First-principles data

r2SCAN+rVV10 predicts that CdMnAl4Se8 in P-4 has a density of 4.28 g/cm³, an energy above competing phases of 0 meV/atom and a cohesive energy of 3.93 eV/atom.
DFT (r2SCAN) predicts that Al2GeS4 in Cccm has a quadrupole coupling size (Ge) of 8.40 MHz and a highest NQR line (Ge) of 1.35 MHz.
r2SCAN+U predicts that KLi6UO6 in R-3m has a distance to the next valence band of its spin of 1.27 eV and a distance to the valence top of the other spin of 1.21 eV.
r2SCAN+U gives Tl2NiInF6 in Fm-3m a calculated band gap of 0.40 eV.
DFT (r2SCAN) predicts that Ca2Au2Pb in P4/mbm has a plasma frequency of 5.15 eV, a rms Fermi velocity of 8.44 ×10⁵ m/s, a resistivity times mean free path of 16.5 ×10⁻¹⁶ Ω m², a lowest plasma frequency of 4.62 eV, a highest plasma frequency of 6.08 eV and a resistivity times mean free path along best axis of 12.2 ×10⁻¹⁶ Ω m².
DFT (r2SCAN) gives Ca3CrTa3N8 in R-3m a net magnetic moment of 0.00 μB per atom.
r2SCAN with spin–orbit coupling gives electrons as charge carriers in ordered Mg0.5Zn0.5S in Pmn2_1 a Seebeck coefficient at 300 K (doping 1e+18 per cm³) of -315 μV/K, a Seebeck coefficient at 300 K (doping 1e+19 per cm³) of -137 μV/K and a Seebeck coefficient at 300 K (doping 1e+20 per cm³) of -37 μV/K.
DFT (r2SCAN) predicts that Hf11Au6N6 in Cmcm has a formation energy of -1.26 eV per atom.